DFT results

According to DFT (r2SCAN), tetragonal lanthanum magnesium nickel antimonide (La₂MgNi₃Sb₄) (#115) has an E above hull of 90 meV atom⁻¹, a cohesive energy Ec of 4.09 eV/atom, a density of states at the Fermi energy of 0.35 per eV per atom, a γ_band of 8.3 mJ/(mol K²), a theoretical density of 7.42 g/cm³ and a SOC-corrected formation energy of -0.718 eV/atom.